Simulation summary

| Crystal | Space group | System | Functional | Remark | Specific surface energy [J/m^2] |
|---|---|---|---|---|---|
| Hg₃S₂Se (010) surface | Cc | thickness t = 6.3 Å | DFT (PBEsol) | - | 0.25 |
| Ag₂PdY₃ (110) surface | P4/mmm | thickness t = 5.0 Å | DFT (PBEsol) | - | 1.07 |
| B₃PAsSb (010) surface | Cm | thickness t = 6.8 Å | r2SCAN meta-GGA | - | 1.44 |
| Al₂FeF₉ (0001) surface | P3̄m1 | half a plane of F termination above Al | r²SCAN+U | - | 1.08 |
| Cu₄Ti₃Si₂ (101̄0) surface | P6̄2m | thickness t = 15.7 Å | r2SCAN meta-GGA | - | 2.35 |
| Ba2Ag4In3Sn | P-4m2 | (112) surface, ending in In over Ag | r2SCAN meta-GGA | - | 0.63 |
| HfZr3N2 | Amm2 | (013) surface | r2SCAN meta-GGA | - | 2.05 |
| Nb₂Ti₃ (001) surface | I4/mmm | thickness t = 21.8 Å | WC | doubtful: it includes the strain energy of another functional's geometry | 1.81 |
| NaAg2GaF6 | P21/c | (11-3) surface | r2SCAN meta-GGA | - | 0.54 |
| In₄Zn₂HgSe₉ (11̄0) surface | P1 | - | r²SCAN+rVV10 | - | 0.57 |
| LiBa2GaS4 | P21/m | (10-4) surface, ending in half a plane of LiBa2GaS4 over LiBa2GaS4 | r²SCAN+rVV10 | - | 0.80 |
| CdNd₂Te₄ (311) surface | Fd3̄m | - | r2SCAN meta-GGA | - | 0.45 |